Calculated properties

compound & functional & interface energy per unit area [J m⁻²] \\
\hline
interface between TaSi2 and 6H-SiC (0001) & r²SCAN & 2.55 \\
BePd on AlN(0001) & r²SCAN & 1.11 \\
interface between Sc3RuC4 and 3C-SiC (001) & r²SCAN & 1.52 \\
interface between TaSi2 and InAs (001) & r²SCAN & 1.48 \\
interface between IrO2 and diamond (111) & r²SCAN & 2.34 \\
interface between Ti5Sn3 and 4H-SiC (0001) & r²SCAN & 1.60 \\
interface between Pt3In and Si (110) & r²SCAN & -1.27 \\
interface between Zr2Si and Si (001), with segregated Al & r²SCAN & 0.60 \\
Sc5Si3 on Si(001), with segregated Ir & r²SCAN & 0.41 \\
interface between Ir and In2AsP (110) & r²SCAN & 0.81 \\
Pt3Si on 6H-SiC(0001) & r²SCAN & 0.35 \\
HfC on ZnO(0001) & r²SCAN & -4.11 \\
interface between PtAl2 and GaP (001) & r²SCAN & 1.15 \\
interface between Zn and Ge (111) & r²SCAN & 0.584 \\
WSi2 on c-BN(001) & r²SCAN & 4.77 \\
Ba on CdTe(001) & r²SCAN & -3.79 \\